Simulation summary

compound; space group; case; functional; remark; result; observed
VMoC; P3m1, no. 156; -; SevenNet-l3i5 (machine-learned potential); -; bulk modulus B0 203 GPa; -
CdZn2O3; Cc, no. 9; p-type carriers; r2SCAN + spin-orbit coupling; The undoped crystal's own electrons and holes change the coefficient by 10 μV/K or more up to 10¹⁸ per cm³ at 600 K and up to 10¹⁹ at 900 K, and the second set's often at heavier doping and lower temperature too. Those values, of which some even have their sign reversed, hang on the gap, and on giving electrons and holes the same relaxation time. r2SCAN usually makes a gap too narrow. HSE06 gives these bands a gap of 1.72 eV; "Seebeck coefficient at room temperature and a carrier concentration of 1e+18 cm⁻³ 656 uV/K; Seebeck coefficient at room temperature and a carrier concentration of 1e+19 cm⁻³ 459 uV/K; Seebeck coefficient at room temperature and a carrier concentration of 1e+20 cm⁻³ 272 uV/K; Seebeck coefficient at room temperature and a carrier concentration of 1e+21 cm⁻³ 111 uV/K"; -
V2O3(SeO4)2; C2/c, no. 15; -; DFT-r2SCAN; -; "frequency of the strongest IR mode 677 1/cm; integrated IR intensity (strongest peak) 5256 km/mol; total integrated IR intensity 16675 km/mol; maximum polar-mode LO frequency ωLO 1100 1/cm"; -
Cs4BaP6O18; P31c, no. 159; -; DFT-r2SCAN; -; "EFG tensor eigenvalue Vzz for Ba 5.48 ×10²¹ V/m²; barium electric field gradient (EFG) asymmetry parameter 0.00; magnitude of CQ(Ba) 31.3 MHz; highest ν_NQR(Ba) 15.6 MHz"; -
Sr3CuTa2O9; C2/m, no. 12; -; DFT-r2SCAN; -; "electron effective mass along [010] 3.4 mₑ; me* (24° from [10−1]) 3.8 mₑ; me* (5° from [101]) 14 mₑ"; -
SrZnOSe; P212121; -; DFT-HSE06; -; "calculated minimum direct band gap 3.36 eV; calculated electronic band gap Eg with SOC included 3.29 eV"; -
Y6PtSe5; C2/m, no. 12; -; DFT-r2SCAN; -; "C11 124 GPa; C12 32.2 GPa; C13 44.5 GPa; C22 124 GPa; C23 44.2 GPa; C33 109 GPa"; -
cubic lanthanum dihydride; -; -; revTPSS; -; ΔEf -0.7 eV atom⁻¹; formation enthalpy -48.3 kcal/mol (298 K)